* Y4Ni3Rh (space group Pmm2): r2SCAN meta-GGA compression modulus 85 GPa
* orthorhombic zirconium oxydifluoride (ZrOF$_2$) (space group Pca2$_1$, orthorhombic), holes in the valence band: HSE06 with spin–orbit coupling Seebeck coefficient at 600 K and a carrier concentration of 1e+18 cm⁻³ 739 μV/K, Seebeck coefficient at 600 K and a carrier concentration of 1e+19 cm⁻³ 541 μV/K, Seebeck coefficient at 600 K and a carrier concentration of 1e+20 cm⁻³ 344 μV/K, Seebeck coefficient at 600 K and a carrier concentration of 1e+21 cm⁻³ 161 μV/K
* trigonal GaAl$_4$BP$_6$ (space group P3m1, trigonal), using the GaAl$_4$BAs$_6$ cell parameters: HSEsol theoretical minimum direct band gap 1.411 eV
* tetragonal SrPd$_2$GeAs (space group I4mm, tetragonal): r2SCAN meta-GGA single-crystal elastic constant C11 154 GPa, single-crystal elastic constant C12 40.7 GPa, single-crystal elastic constant C13 71.0 GPa, single-crystal elastic constant C33 134 GPa, single-crystal elastic constant C44 42.7 GPa, single-crystal elastic constant C66 22.0 GPa
* triclinic AlPb₂CsCl₈ (space group P1̄): r2SCAN+rVV10 E_above_hull 60 meV atom⁻¹, cohesive energy E$_c$ 3.51 eV/atom, crystallographic density D$_x$ 4.15 g/cm^3, heat of formation with spin-orbit effects included -1.692 eV/atom
* rhombohedral CuSn$_2$SeS$_3$ (space group R$\bar{3}$m, rhombohedral): r2SCAN meta-GGA PDOS(E$_F$) of copper 3d orbitals per eV per atom of Cu 0.15, PDOS(E$_F$) of tin 5s orbitals per eV per atom of Sn 0.44, PDOS(E$_F$) of tin 5p orbitals per eV per atom of Sn 0.026, PDOS(E$_F$) of selenium 4p orbitals per eV per atom of Se 0.32, PDOS(E$_F$) of sulfur 3p orbitals per eV per atom of S 0.37
* orthorhombic RbPrZnS$_3$ (space group Pnma, orthorhombic), (100)-oriented surface: r2SCAN+rVV10 E$_{surf}$ 0.58 J m-2
* orthorhombic KFeTiS$_3$ (space group Cmcm, orthorhombic): r2SCAN shifted to the HSE06 gap long-wavelength limit of the optical refractive index n$_∞$ 3.52, ε$_{inf}$ 12.4, zero-frequency electronic birefringence Δn(0) 1.919, birefringence at 589 nm 1.341, photon energy at which the direct absorption coefficient reaches 1 μm⁻¹ 1.26 eV
* hexagonal lanthanum sesquioxide (space group P$\bar{3}$m1, trigonal), hafnium dopant on a lanthanum site (Hf$_{La}$): PBE0 E(+/−) - E$_{VBM}$ 5.29 eV
* Zr6Ni7Al16 (space group Fm-3m): r2SCAN meta-GGA average Bader charge of Zr 1.13 e, average Bader charge of Ni -3.05 e, average Bader charge of Al 0.91 e
* trigonal Ba$_5$Sb$_4$Te$_3$ (space group P$\bar{3}$m1, trigonal): r2SCAN+rVV10 crystallographic density D$_x$ 5.41 g/cm^3, signed distance to the hull of all other phases (positive above) 58 meV atom⁻¹, cohesive energy E$_c$ 3.94 eV/atom, density of states at the Fermi energy 0.11 per eV per atom
* trigonal TlCaVCl$_6$ (space group P312, trigonal): HSE06 hybrid DFT theoretical minimum direct band gap 2.64 eV, theoretical band gap in the presence of spin-orbit coupling 2.64 eV
* hexagonal Sc$_4$SeS$_3$ (space group P6$_3$/mmc, hexagonal): r2SCAN meta-GGA absorption cross section per unit volume of a small sphere in water from 400 to 700 nm 47 μm²/μm³, absorption cross section per unit volume of a small sphere in water from 700 to 1350 nm 4.8 μm²/μm³
* tetragonal Ga$_4$GeSb$_2$Te (space group I$\bar{4}$2m, tetragonal): r2SCAN+rVV10 normalized first moment of the occupied Te 5s projected density of states about the VBM -12.01 eV, Te 5p electron count per atom (filled states) 4.1, normalized first moment of the occupied Te 5p projected density of states about the VBM -3.49 eV
* monoclinic zirconium(IV) oxide (space group P2$_1$/c, monoclinic), strontium dopant on a zirconium site complexed with a strontium dopant on a zirconium site (Sr$_{Zr}$–Sr$_{Zr}$): r2SCAN meta-GGA lowest total energy found for defects 4.56 Å apart minus that of the nearest pair in the -4 charge state -0.14 eV
* Ba2Cu(PO4)2 (space group C2/m), at 600 K: r2SCAN meta-GGA κ$_L$ along a 1.5 W m⁻¹ K⁻¹, b-direction phonon thermal conductivity k$_{ph}$ 1.7 W m⁻¹ K⁻¹, lattice thermal conductivity κ$_l$ in the c direction 1.3 W m⁻¹ K⁻¹
* tetragonal Hf$_2$TiGeO$_8$ (space group I$\bar{4}$, tetragonal): r2SCAN meta-GGA highest piezoelectric coupling k² for thickness-longitudinal vibration 3.1 %, maximum longitudinal piezoelectric coefficient d$_{33}$ 18.1 pC/N, piezoelectric coefficient e$_{33}$ along the direction of its maximum 1.30 C/m2, highest e$_{31}$,f of a substrate-clamped film 2.19 C/m2, maximum longitudinal piezoelectric voltage coefficient 82.5 mV m/N, (e$_{31}$,f²/ε)_max 23.2 GPa
* Ta2NiB3 (space group Fmmm): r2SCAN meta-GGA minimum B–B interatomic distance 1.78 Å, nearest-neighbour bond length d(Ni–B) 1.97 Å, nearest-neighbour bond length d(Ta–B) 2.40 Å, nearest-neighbour bond length d(Ta–Ni) 2.51 Å
* tetragonal Ti$_3$ReRh$_2$ (space group P4/mmm, tetragonal): r2SCAN meta-GGA average Bader charge of Ti 1.44 e, average Bader charge of Re -1.51 e, average Bader charge of Rh -1.40 e
* monoclinic Ba$_2$GeTe$_2$Se$_2$ (space group P2$_1$/m, monoclinic), (101)-oriented surface: r2SCAN+rVV10 E$_{surf}$ 0.41 J m-2
* tetragonal TiAuIn$_2$ (space group P4/mmm, tetragonal), -3.6% [001] uniaxial strain, lateral dimensions fixed: PET-OMat-S (machine-learned potential) minimum optical phonon frequency ω$_{min}$ at the Γ point (imaginary modes negative) 60.35 1/cm
* triclinic GaPSeS$_3$ (space group P1, triclinic), nitrogen dopant on a selenium site (N$_{Se}$): r2SCAN with HSE06 band edges (remark: further charges may be stable) E(0/−) - E$_{VBM}$ 0.83 eV, E$_{CBM}$ - E(0/−) 2.30 eV
* tetragonal Sr$_2$LaO$_3$F (space group P4/nmm, tetragonal): SevenNet-0+D3(BJ) (machine-learned potential) mean atomic volume 19.2 Å^3/atom
* Sb8Se9S3 (space group P-1): r2SCAN with spin–orbit coupling (remark: The undoped crystal's own electrons and holes change the coefficient by 10 μV/K or more up to 10¹⁸ per cm³ at 900 K, and the second set's often at heavier doping and lower temperature too. Those values hang on the gap, and on giving electrons and holes the same relaxation time. r2SCAN usually makes a gap too narrow. In the DFT code and without spin-orbit coupling, HSE06 gives these bands a gap of 1.48 eV) relaxation-time-normalized electrical conductivity of the undoped crystal along its most conductive axis at 600 K 0.00050 ×10¹⁸ per Ω m s, relaxation-time-normalized electrical conductivity of the undoped crystal along its most conductive axis at 900 K 0.029 ×10¹⁸ per Ω m s, σ$_2$/τ (undoped, 600 K) 0.00015 ×10¹⁸ per Ω m s, σ$_2$/τ (undoped, 900 K) 0.0086 ×10¹⁸ per Ω m s, relaxation-time-normalized conductivity at 600 K (undoped, third-highest principal value) 4.8e-05 ×10¹⁸ per Ω m s, relaxation-time-normalized conductivity at 900 K (undoped, third-highest principal value) 0.0026 ×10¹⁸ per Ω m s